Simulation summary

formula & space group & case & theory & donor transition level of the dopant below the conduction-band minimum [eV] & energy separation between the deepest defect level and the nearest band edge [eV] \\
\hline
CdInAlGeP4 & Pc, no. 7 & Si_Al defect & r²SCAN, against HSE06's band edges & 0.17 & 0.17 \\